| Formula | Space group | Theory | Frequency of the highest polar LO mode [cm^-1] |
|---|---|---|---|
| Cu2MgSiSe2S2 | C2, #5 | r2SCAN | 514 |
| Ba2SrHf2O7 | I4/mmm, #139 | r2SCAN | 771 |
| Rb2PtS2 | Immm, #71 | r2SCAN and r2SCAN+rVV10 | 335 |
| BaCa(O2)2 | P-1, #2 | r2SCAN | 457 |
| Ba3CaF8 | I4/mmm | r2SCAN | 371 |
| RhTiF6 | P-1 | r2SCAN+U and HSE06 | 737 |
| Ba2YScS5 | Cmc2_1, #36 | r2SCAN and r2SCAN+rVV10 | 409 |
| Ca3In2As4 | Pnnm, #58 | r2SCAN and r2SCAN+rVV10 | 260 |
| marcasite-type RuP2 | Pnnm | r2SCAN | 426 |
| CaTiF6 | R-3 | r2SCAN | 703 |
| K5La4Si4O16F | I-4 | r2SCAN | 982 |
| Mn(SeO4)2 | C2/m, #12 | r2SCAN+rVV10 and HSE06 | 1036 |